{"formula": "PdZr6Cl15", "sg": "Im-3m", "xc": "r2SCAN+rVV10", "mean Bader basin volume (Pd) [Å³]": 25.4, "mean Bader basin volume (Zr) [Å³]": 13.1, "mean Bader basin volume (Cl) [Å³]": 29.3}
{"formula": "Ir1 Na3 O8 Pd3", "sg": "C2/m, #12", "xc": "r2SCAN", "mean Bader basin volume (Na) [Å³]": 8.3, "mean Bader basin volume (Pd) [Å³]": 16.1, "mean Bader basin volume (Ir) [Å³]": 11.5, "mean Bader basin volume (O) [Å³]": 13.2}
{"formula": "Ag3 Ga1 O8 P2", "sg": "C2/m, #12", "xc": "r2SCAN", "mean Bader basin volume (Ag) [Å³]": 17.6, "mean Bader basin volume (Ga) [Å³]": 6.7, "mean Bader basin volume (P) [Å³]": 2.7, "mean Bader basin volume (O) [Å³]": 12.5}
{"formula": "Pd1 Rh2 Zn3 Zr3", "sg": "P6̄2m, #189", "xc": "r2SCAN", "mean Bader basin volume (Zr) [Å³]": 14.2, "mean Bader basin volume (Rh) [Å³]": 22.1, "mean Bader basin volume (Pd) [Å³]": 20.0, "mean Bader basin volume (Zn) [Å³]": 15.2}
{"formula": "La2Pt2Cu", "sg": "Immm", "xc": "r2SCAN", "mean Bader basin volume (La) [Å³]": 21.9, "mean Bader basin volume (Pt) [Å³]": 25.0, "mean Bader basin volume (Cu) [Å³]": 17.5}
{"formula": "Bi1 F5", "sg": "I4/m, #87", "xc": "r2SCAN+rVV10", "mean Bader basin volume (Bi) [Å³]": 11.7, "mean Bader basin volume (F) [Å³]": 14.5}
{"formula": "ordered Sc₃In₀.₇₅Al₀.₂₅", "sg": "P4/mmm, #123", "xc": "r2SCAN", "mean Bader basin volume (Sc) [Å³]": 16.5, "mean Bader basin volume (In) [Å³]": 40.2, "mean Bader basin volume (Al) [Å³]": 37.6}
{"formula": "CaMg5", "sg": "P6/mmm", "xc": "r2SCAN", "mean Bader basin volume (Ca) [Å³]": 18.6, "mean Bader basin volume (Mg) [Å³]": 18.9}
{"formula": "C₁₄H₁₉BrO₄", "sg": "P2₁, #4", "xc": "r2SCAN+rVV10", "mean Bader basin volume (C) [Å³]": 7.5, "mean Bader basin volume (H) [Å³]": 6.5, "mean Bader basin volume (O) [Å³]": 14.8, "mean Bader basin volume (Br) [Å³]": 34.8}
{"formula": "Ca1 La1 Sr2", "sg": "P4mm, #99", "xc": "r2SCAN", "mean Bader basin volume (Sr) [Å³]": 43.2, "mean Bader basin volume (Ca) [Å³]": 37.6, "mean Bader basin volume (La) [Å³]": 69.5}
{"formula": "La4FeSb2S10", "sg": "Pbcm", "xc": "r2SCAN", "mean Bader basin volume (La) [Å³]": 20.5, "mean Bader basin volume (Fe) [Å³]": 11.8, "mean Bader basin volume (Sb) [Å³]": 19.7, "mean Bader basin volume (S) [Å³]": 25.4}
{"formula": "Ag1 Gd2 Si3", "sg": "Imm2, #44", "xc": "r2SCAN", "mean Bader basin volume (Gd) [Å³]": 18.1, "mean Bader basin volume (Ag) [Å³]": 22.9, "mean Bader basin volume (Si) [Å³]": 20.8}
{"formula": "Eu3 Ga8", "sg": "Immm, #71", "xc": "r2SCAN", "mean Bader basin volume (Eu) [Å³]": 21.1, "mean Bader basin volume (Ga) [Å³]": 22.2}
{"formula": "Ir2 Sr1", "sg": "P6₃/mmc, #194", "xc": "r2SCAN", "mean Bader basin volume (Sr) [Å³]": 15.7, "mean Bader basin volume (Ir) [Å³]": 20.6}
{"formula": "O2 Pb1", "sg": "Pnma, #62", "xc": "r2SCAN", "mean Bader basin volume (Pb) [Å³]": 14.0, "mean Bader basin volume (O) [Å³]": 13.0}
{"formula": "GdNiIn2", "sg": "Cmcm", "xc": "r2SCAN", "mean Bader basin volume (Gd) [Å³]": 19.1, "mean Bader basin volume (Ni) [Å³]": 17.6, "mean Bader basin volume (In) [Å³]": 23.4}
{"formula": "ordered CaPt₂Ge₀.₅Si₁.₅", "sg": "P4̄m2, #115", "xc": "r2SCAN", "mean Bader basin volume (Ca) [Å³]": 12.9, "mean Bader basin volume (Pt) [Å³]": 24.4, "mean Bader basin volume (Ge) [Å³]": 15.1, "mean Bader basin volume (Si) [Å³]": 12.8}
{"formula": "Ca5Pd", "sg": "Pnma", "xc": "r2SCAN", "mean Bader basin volume (Ca) [Å³]": 27.3, "mean Bader basin volume (Pd) [Å³]": 65.5}
{"formula": "As3 La6 Sb2 Te1", "sg": "C2/m, #12", "xc": "r2SCAN+rVV10", "mean Bader basin volume (La) [Å³]": 23.7, "mean Bader basin volume (Sb) [Å³]": 43.4, "mean Bader basin volume (As) [Å³]": 36.7, "mean Bader basin volume (Te) [Å³]": 42.3}
{"formula": "Al2 Ba5 Cl1 In2 Ir1 O13", "sg": "P6₃/mmc, #194", "xc": "r2SCAN", "mean Bader basin volume (Ba) [Å³]": 23.5, "mean Bader basin volume (In) [Å³]": 11.1, "mean Bader basin volume (Al) [Å³]": 3.5, "mean Bader basin volume (Ir) [Å³]": 10.9, "mean Bader basin volume (O) [Å³]": 14.7, "mean Bader basin volume (Cl) [Å³]": 28.8}
{"formula": "Sr2Mg6Si3", "sg": "P-62m", "xc": "r2SCAN", "mean Bader basin volume (Sr) [Å³]": 21.2, "mean Bader basin volume (Mg) [Å³]": 10.1, "mean Bader basin volume (Si) [Å³]": 50.1}
{"formula": "Si1 Zr3", "sg": "Pnma, #62", "xc": "r2SCAN", "mean Bader basin volume (Zr) [Å³]": 19.5, "mean Bader basin volume (Si) [Å³]": 25.2}
{"formula": "Ag1 S2 Sc1", "sg": "C2/m, #12", "xc": "r2SCAN", "mean Bader basin volume (Ag) [Å³]": 22.1, "mean Bader basin volume (Sc) [Å³]": 10.0, "mean Bader basin volume (S) [Å³]": 26.2}
{"formula": "SrSn₂Cl₆·5H₂O", "sg": "C2/c, #15", "xc": "r2SCAN+rVV10", "mean Bader basin volume (Sr) [Å³]": 16.6, "mean Bader basin volume (Sn) [Å³]": 23.6, "mean Bader basin volume (O) [Å³]": 16.7, "mean Bader basin volume (H) [Å³]": 2.2, "mean Bader basin volume (Cl) [Å³]": 30.6}
{"formula": "Ge3 La2 Pd4 Zn1", "sg": "P4̄m2, #115", "xc": "r2SCAN", "mean Bader basin volume (La) [Å³]": 21.8, "mean Bader basin volume (Pd) [Å³]": 20.5, "mean Bader basin volume (Zn) [Å³]": 14.4, "mean Bader basin volume (Ge) [Å³]": 18.0}
{"formula": "Bi1 Cl6 Cs1 Hg1", "sg": "P312, #149", "xc": "r2SCAN+rVV10", "mean Bader basin volume (Cs) [Å³]": 39.8, "mean Bader basin volume (Bi) [Å³]": 20.5, "mean Bader basin volume (Hg) [Å³]": 19.9, "mean Bader basin volume (Cl) [Å³]": 34.3}
{"formula": "Ge2 S14 Y6 Zn1", "sg": "P3, #143", "xc": "r2SCAN", "mean Bader basin volume (Y) [Å³]": 14.5, "mean Bader basin volume (Zn) [Å³]": 10.9, "mean Bader basin volume (Ge) [Å³]": 11.8, "mean Bader basin volume (S) [Å³]": 26.1}
{"formula": "Bi2 I1 Nd1 O4", "sg": "P4/mmm, #123", "xc": "r2SCAN", "mean Bader basin volume (Nd) [Å³]": 15.9, "mean Bader basin volume (Bi) [Å³]": 20.8, "mean Bader basin volume (O) [Å³]": 13.9, "mean Bader basin volume (I) [Å³]": 41.0}
{"formula": "Ni9 Pd1 V2", "sg": "P4/mmm, #123", "xc": "r2SCAN", "mean Bader basin volume (V) [Å³]": 9.0, "mean Bader basin volume (Ni) [Å³]": 11.2, "mean Bader basin volume (Pd) [Å³]": 14.7}
{"formula": "AgGaGeSe4", "sg": "I-4", "xc": "r2SCAN+rVV10", "mean Bader basin volume (Ag) [Å³]": 22.7, "mean Bader basin volume (Ga) [Å³]": 14.7, "mean Bader basin volume (Ge) [Å³]": 15.8, "mean Bader basin volume (Se) [Å³]": 31.1}
{"formula": "Ag3 Ca2 Mg1", "sg": "P6₃/mmc, #194", "xc": "r2SCAN", "mean Bader basin volume (Ca) [Å³]": 15.7, "mean Bader basin volume (Mg) [Å³]": 10.2, "mean Bader basin volume (Ag) [Å³]": 31.7}
{"formula": "Fe3 Pt1", "sg": "I4/mmm, #139", "xc": "r2SCAN", "mean Bader basin volume (Fe) [Å³]": 11.1, "mean Bader basin volume (Pt) [Å³]": 19.2}